Calculated properties

We ran DFT-r2SCAN on tetragonal Li3CuMn2Te4 in P-42m and found that its net magnetic moment is 0.00 μB/formula unit.
When cubic Na3BiSe3 in I-43m is calculated with r²SCAN+rVV10, the net magnetisation is 0.00 μB per formula unit.
When CrAu8Ag2 in P-1 is calculated with HISS (remark: not the ground state), the magnetic moment per formula unit is 4.46 μB.
We ran vdW-DF3-opt2 on rhombohedral Tl2O in R-3m and found that its net magnetic moment is 0.00 μB/formula unit.
We ran DFT (LDA) on tetragonal VCrRu2 in P4/mmm (remark: another spin order may be lower) and found that its total magnetic moment per formula unit is 2.32 μB.
We ran DFT-r2SCAN on tetragonal MnSi6C5N2 in I-4m2 and found that its total spin moment is 0.00 μB per formula unit.
When NpBeP in P63/mmc is calculated with DFT-r2SCAN, the magnetic moment is 0.00 μB per formula unit.
When trigonal InBO2 in P-3m1 is calculated with DFT-r2SCAN, the magnetic moment per formula unit is 0.00 μB.